ZnGa2SnO6 (space group R3, rhombohedral), +3% uniaxial strain along [11-20], other dimensions held by hybrid DFT (HSE06) => calculated band gap E_g 3.46 eV
silicon disulfide (space group P21/c, monoclinic) by r²SCAN+rVV10 => modulus of rigidity 9.3 GPa, modulus of elasticity 23.5 GPa, lateral contraction ratio ν 0.26, D_calc 2.18 g/cm3, incompressibility K 15.3 GPa, Ranganathan–Ostoja-Starzewski anisotropy index 4.4; vs expt.: SiS2 (orthorhombic, Ibam): density = 2.04 g/cm³
C8H6BrN3S (space group P21/c, monoclinic) by r²SCAN+rVV10 => E above hull 304 meV per atom, cohesive energy of the solid 4.93 eV per atom, D_calc 1.94 g/cm3
C24H30N6O6S4 (space group P-1, triclinic) by r²SCAN+rVV10 => E above hull 154 meV per atom, cohesive energy of the solid 4.74 eV per atom, D_calc 1.51 g/cm3
B27 YCu by DFT (r2SCAN) => V_zz at the Y nucleus 5.68 ×10²¹ V/m², η_Q(Y) 0.30, V_zz at the Cu nucleus -5.93 ×10²¹ V/m², η_Q(Cu) 0.22, Cu quadrupolar coupling constant C_Q (absolute value) 31.5 MHz, highest Cu NQR frequency 15.9 MHz
sulfur mononitride (space group P21/c, monoclinic), at 1.5 GPa by r²SCAN+D3(BJ) (remark: doubtful: a label or description may not fit the structure that was computed) => minimum optical phonon frequency ω_min at the Γ point (imaginary modes negative) 103.9 cm^-1
La2AgSi2 (space group P4/mbm) by DFT (r2SCAN) => La 5d partial density of states at the Fermi level per eV per La atom 0.89, La 4f partial density of states at the Fermi level per eV per La atom 0.056, Ag 4d partial density of states at the Fermi level per eV per Ag atom 0.089, Si 3p partial density of states at the Fermi level per eV per Si atom 0.28
AgIn(SeO4)2 (space group C2/m, monoclinic) by r²SCAN + SOC (remark: The undoped crystal's own electrons and holes change the coefficient by 10 μV/K or more up to 10¹⁸ per cm³ at 900 K, and the second set's often at heavier doping and lower temperature too. Those values hang on the gap, and on giving electrons and holes the same relaxation time. r2SCAN usually makes a gap too narrow. HSE06 gives these bands a gap of 2.76 eV; The holes are so heavy that they may hop rather than move in bands, which the calculation assumes) => thermopower S (undoped, T = 900 K) -757 uV/K
MgHfAu2 (space group Fm-3m) by DFT (r2SCAN) => density of states at the Fermi energy including spin-orbit interaction 0.50 per eV per atom
Mg2Au4ZnGe (space group R-3m, rhombohedral) by DFT (r2SCAN) => absorption cross section per unit volume of a small sphere in water from 400 to 700 nm 8.8 μm²/μm³, absorption cross section per unit volume of a small sphere in water from 700 to 1350 nm 3.0 μm²/μm³
α-barium pentafluoroaluminate by DFT (r2SCAN) => Al quadrupolar coupling constant C_Q (absolute value) 5.17 MHz, highest Al NQR frequency 1.54 MHz
Ba5Cd2Sb4O2 (space group C2/m, monoclinic) by HSE06 + SOC => Seebeck coefficient α (undoped, direction of maximum σ, T = 300 K) -62 uV/K, Seebeck coefficient α (undoped, direction of maximum σ, T = 600 K) -123 uV/K, Seebeck coefficient α (undoped, direction of maximum σ, T = 900 K) -132 uV/K, Seebeck coefficient α without doping (second most conductive axis, T = 300 K) 306 uV/K, Seebeck coefficient α without doping (second most conductive axis, T = 600 K) -336 uV/K, Seebeck coefficient α without doping (second most conductive axis, T = 900 K) -257 uV/K
Ce3BeCrS7 (space group P63) by r²SCAN+U and PBEsol+U => stiffness coefficient c11 104 GPa, stiffness coefficient c12 30.8 GPa, stiffness coefficient c13 39.4 GPa, stiffness coefficient c33 83.8 GPa, stiffness coefficient c44 36.7 GPa
CaHfBr6 (space group R-3, rhombohedral) by PBE0 => calculated min. direct gap 5.10 eV, calculated electronic band gap E_g with SOC included 4.81 eV, D_calc 4.41 g/cm3, E_compound − E_competing phases 43 meV per atom
C20H16CoN6O10 (space group P-1) by r²SCAN+rVV10 => ΔE to next VB (same spin) 0.13 eV, absolute energy difference between the majority- and minority-spin VBMs 0.58 eV
Ba2CuGe (space group R3m, rhombohedral) by r²SCAN+rVV10 (remark: metallic, and in good metals electrons carry most of the heat) => K/G 2.26, longitudinal elastic wave velocity (v_l) 2.35 km/s, shear sound velocity 1.24 km/s, mean acoustic wave velocity 1.38 km/s, T_Debye 123 K, minimal lattice thermal conductivity (k_min) 0.24 W/m·K
YAuNi (space group Imma) by DFT (LDA) (remark: doubtful: it includes the strain energy of another functional's geometry) => formation energy from the elements -0.54 eV per atom
NiW4S8 (space group P21/m, monoclinic) by DFT (r2SCAN) => modulus of rigidity 35 GPa, modulus of elasticity 86 GPa
Co2Rh5Pt2 (space group C2/m, monoclinic) by DFT (r2SCAN) => formation energy from the elements -0.03 eV per atom
PbTi3O7 (space group P21/m, monoclinic), point defect V_Pb, in the growth that favours it most by r²SCAN with HSE06 band edges => formation energy at the VBM for charge state +3 1.89 eV, formation energy at the VBM for charge state +2 1.91 eV, formation energy at the VBM for charge state -2 4.17 eV
Li4MnF7 (space group P-1, triclinic) by r²SCAN+U shifted to the HSE06 gap => energy at which direct absorption first reaches 1 per micrometre 5.48 eV, calculated absorption threshold measured from the band-gap energy 1.72 eV, energy at which direct absorption first reaches 10 per micrometre 6.42 eV, absorption coefficient at 589 nm from direct transitions 0.00 per μm, ideal solar cell efficiency η (thickness L = 0.5 μm, direct absorption) 0.0 %
Sc6WO12 (space group R-3, rhombohedral) by DFT (r2SCAN) => electron effective mass m* 7.30 m0
ferroelectric orthorhombic hafnia, Si_Hf-Mg_Hf pair by PBE0 (remark: some electrons of Mg_Hf–Si_Hf(-4) may be the host's own; Mg_Hf–Si_Hf(-4) may not be converged) => E_bind (energy cost of separating the pair) for Mg_Hf^{2-} + Si_Hf^{2-} ⇌ (Mg_Hf–Si_Hf)^{4-} -0.25 eV
mercuric sulfate (space group Pmn21, orthorhombic), holes by HSE06 + SOC => 300 K Seebeck coefficient when doped to 1e+18 carriers per cubic centimeter 696 uV/K, 300 K Seebeck coefficient when doped to 1e+19 carriers per cubic centimeter 498 uV/K, 300 K Seebeck coefficient when doped to 1e+20 carriers per cubic centimeter 302 uV/K, 300 K Seebeck coefficient when doped to 1e+21 carriers per cubic centimeter 122 uV/K